Calculated properties

crystal, symmetry, method, perceptual lightness L*, redness (a*), CIELAB b*, CIELAB chroma C*
Mg2SbN, #194, DFT (r2SCAN), 78, -7, 10, 12
Ca3ScZn4, #123, DFT (r2SCAN), 74, 1, -3, 4
LaMgAg2Al, #119, DFT (r2SCAN), 81, 4, 7, 8
CaRh3SnGe, #187, DFT (r2SCAN), 82, 2, 13, 13
Cu5Ge, #12, DFT (r2SCAN), 83, 3, 3, 4
Mg6Sn2N, #225, DFT (r2SCAN), 81, -2, -3, 3
Ag4Zn4In, #139, DFT (r2SCAN), 90, 1, 2, 2
Nb3VC2As2, #156, DFT (r2SCAN), 78, 1, 7, 7
WCr3, #123, DFT (r2SCAN), 81, 0.00, 0.00, 0.00
Re6RhPt, #187, DFT (r2SCAN), 78, 2, -5, 5
Y5PtCu4, #123, DFT (r2SCAN), 70, 4, 12, 12
TmAgGe, #189, DFT (r2SCAN), 74, 0.00, 0.00, 0.00
Ba2Ag12Al5, R-3m, DFT (r2SCAN), 84, 2, 3, 3
V4Rh4Ir5, #87, DFT (r2SCAN), 86, -1, 0.00, 1
HfZr2PdCu2Al3, #38, DFT (r2SCAN), 77, 0.00, 1, 1
1T-MnSe2, #164, r²SCAN+rVV10, 73, -3, -1, 3